Computed values

r2SCAN+U run on Ga₂AlCrO₆ (space group R3) finished: effective mass of electrons = 3.50 m₀
r2SCAN+U run on CoMn₂SiO₄ (space group Cm) finished: frequency of the highest phonon mode = 943 cm⁻¹, maximum ωLO(Γ) = 929 cm⁻¹, average phonon wavenumber = 358 cm⁻¹, equivalent Debye temperature for the first phonon frequency moment = 687 K, largest gap in the phonon spectrum = 275 cm⁻¹, phonon zero-point energy EZP = 66.6 meV per atom